{"compound": "Mn₂Pd₃Pt₂ intermetallic", "space_group": "C2/m, #12", "method": "DFT-r2SCAN", "energy above hull [meV/atom]": 41, "cohesive energy [eV/atom]": 4.73, "states at Fermi level [per eV per atom]": 0.81, "unenhanced Sommerfeld coefficient [mJ/(mol K²)]": 13.44, "density [g/cm³]": 13.02, "formation energy with spin-orbit coupling [eV/atom]": -0.414}
{"compound": "Rb5KF5", "space_group": "C2/m", "method": "r2SCAN+rVV10", "energy above hull [meV/atom]": 66, "cohesive energy [eV/atom]": 3.46, "states at Fermi level [per eV per atom]": 0.10, "unenhanced Sommerfeld coefficient [mJ/(mol K²)]": 2.5, "density [g/cm³]": 3.48}